Within r2SCAN with spin-orbit coupling, Mg1 Pb1 Te4 Zn2 (R3m) is found to have a r²SCAN single-axis weight of the spin polarisation at the bottom of the conduction band of 50 %, a CBM spin splitting (r2SCAN) of 36 meV, a proportion of spin along one axis at the top of the valence band (r2SCAN meta-GGA) of 50 %, a VBM spin splitting (r2SCAN) of 159 meV and a CBM k-linear spin-splitting strength (r2SCAN+SOC) of 0.84 eV Å.